DFT results

Mg6MnS8 (Fm-3m), (110) surface, ending in half a plane of S over half a plane of Mg, half a plane of S and Mg2MnS4, from the bulk band edges by hybrid DFT (HSE06) -> CBM depth below vacuum 4.8 eV
ferroelectric orthorhombic ZrO2(210)/WC(11-20) by r²SCAN+rVV10 (remark: an idealized interface; this method failed its lab check) -> frozen-ion inverse interfacial capacitance 1.3 m²/F, clamped-ion equivalent oxide thickness change ΔEOT 0.4 Å
CaLaAuTe3 (P21/m) by r²SCAN+rVV10 -> energy above the ground-state hull 96 meV atom⁻¹, atomisation energy per atom 4.33 eV atom⁻¹, ρ_calc 6.64 g cm⁻³, formation energy per atom including spin-orbit coupling -1.358 eV atom⁻¹
C18H6Mg3O12 (R-3, No. 148) by r²SCAN+rVV10 -> G 24.5 GPa, elastic modulus 66.5 GPa, Poisson ratio (ν) 0.35, ρ_calc 2.18 g cm⁻³, modulus of hydrostatic compression 63.5 GPa, universal anisotropy index A^U 7.7